Simulation summary

Calculations on P63mc AlN(11-20) on P31c Si3N4(10-10) with r2SCAN+rVV10 with HSE06 band edges yield a valence band step from Si3N4 to AlN of -0.79 eV and a conduction band step from Si3N4 to AlN of -1.29 eV. With r2SCAN meta-GGA, we obtain for Sc2Zr3Sn4 (P21/c) a density of electronic states at ε_F of 0.63 per eV per atom. With r2SCAN meta-GGA, we obtain for Ba2CaPt4Zn3 (P-4m2) a bulk modulus K of 70 GPa. With r2SCAN meta-GGA, we obtain for SrPdSn2Ge (I4mm) an electric field gradient (EFG) V_zz at strontium nuclei of 1.91 ×10²¹ V/m², an EFG asymmetry parameter η at the Sr site of 0.00, a magnitude of e²qQ/h at the Sr site of 14.1 MHz, a Sr NQR frequency ν_NQR (highest line) of 2.35 MHz, an electric field gradient (EFG) V_zz at palladium nuclei of -3.24 ×10²¹ V/m² and an EFG asymmetry parameter η at the Pd site of 0.00. Calculations on LaNiBC (P4/nmm) with r2SCAN meta-GGA yield a CIE L* of 72, a CIE a* of 1, a CIE b* of 2 and a C*_ab of 2. With r2SCAN+U, we obtain for MnFe(PO4)2 (Pmn21) a Mn-projected ⟨ω_ph⟩ of 264 cm⁻¹, a Fe-projected ⟨ω_ph⟩ of 244 cm⁻¹, a P-projected ⟨ω_ph⟩ of 632 cm⁻¹ and an O-projected ⟨ω_ph⟩ of 518 cm⁻¹. With r2SCAN+rVV10 shifted to the HSE06 gap, we obtain for LiPF (P-3m1) a photon energy at which the direct absorption coefficient reaches 1 μm⁻¹ of 3.03 eV, a calculated absorption edge offset above E_g of 0.28 eV, a photon energy at which the direct absorption coefficient reaches 10 μm⁻¹ of 4.04 eV, a direct absorption coefficient at 589 nm of 0.00 per μm and an ideal PCE at 0.5 μm absorber thickness (direct transitions only) of 3.8 %. Calculations on C28H22O2S4 (P21/c) (0.5 GPa) with HSE06+D3(BJ) (remark: doubtful: the cell isn't fully relaxed) yield an electron effective mass m* of 2.70 mₑ. With r2SCAN+rVV10, we obtain for amorphous Sb25Te40Se35 (remark: a learned potential made the glass) a density of 5.492 g/cm3, an E of 18.703 GPa, an average atomic coordination of 2.443, an average bond length d_avg of 2.726 Å and a ΔE_f of -0.048 eV/atom. With r2SCAN+U, we obtain for RbUV2O8 (P-3m1) a mean Bader charge on rubidium atoms of 0.91 e, a mean Bader charge on uranium atoms of 2.97 e, a mean Bader charge on vanadium atoms of 2.29 e and a mean Bader charge on oxygen atoms of -1.06 e. Calculations on CeIrSi3 (I4mm) with r2SCAN meta-GGA yield an ω_p of 2.29 eV, an rms band velocity at the Fermi level of 3.38 ×10⁵ m/s, a ρλ of 34.1 ×10⁻¹⁶ Ω m², a minimum plasma frequency of 2.13 eV, a largest principal plasma frequency of 2.58 eV and a figure of merit ρλ along the optimal transport axis of 27.9 ×10⁻¹⁶ Ω m². With r2SCAN+rVV10 with HSE06 band edges, we obtain for P63/mmc MoSe2(0001) on R-3c Ga2O3(0001) a valence band step from Ga2O3 to MoSe2 of 1.84 eV and a conduction band step from Ga2O3 to MoSe2 of -1.39 eV. With r2SCAN meta-GGA, we obtain for CoAl6Si2 (P-62m) a crystal elongation from the Wulff construction of 1.25, a particle flatness (Wulff model) of 1, an area fraction of the dominant facet family in the Wulff shape of 52 %, a surface energy weighted by Wulff facet area fractions of 1.035 J m⁻², an energy of formation of a 5 nm nanocrystal of 0.025 eV/atom and a particle sphericity from the Wulff construction of 0.94. Calculations on thallium cobaltinitrite (Fm-3) with r2SCAN+U yield a 6s orbital population per Tl atom (occupied states) of 1.9, a mean energy of the filled thallium 6s states measured from the valence band edge of -3.55 eV, a 6p orbital population per Tl atom (occupied states) of 0.5, a mean energy of the filled thallium 6p states measured from the valence band edge of -4.87 eV, a 3d orbital population per Co atom (occupied states) of 7.5 and a mean energy of the filled cobalt 3d states measured from the valence band edge of -2.84 eV. Calculations on a nitrogen–silicon divacancy (v(N)–v(Si)) in sinoite (disilicon dinitride oxide) with HSE06 hybrid DFT (remark: v_N–v_Si can rearrange into a lower defect; v_N can rearrange into a lower defect; v_Si can rearrange into a lower defect) yield an E_bind for v(N)^{+1} + v(Si)^{0} → (v(N)-v(Si))^{+1} (positive if bound) of 2.75 eV and an E_bind for v(N)^{+1} + v(Si)^{-1} → (v(N)-v(Si))^{0} (positive if bound) of 4.68 eV. With r2SCAN+U shifted to the HSE06 gap, we obtain for KMgFe(PO4)2 (P21/c) a photon energy at which the direct absorption coefficient reaches 1 μm⁻¹ of 4.04 eV, a calculated absorption edge offset above E_g of 0.00 eV, a photon energy at which the direct absorption coefficient reaches 10 μm⁻¹ of 4.16 eV, a direct absorption coefficient at 589 nm of 0.00 per μm and an ideal PCE at 0.5 μm absorber thickness (direct transitions only) of 0.0 %.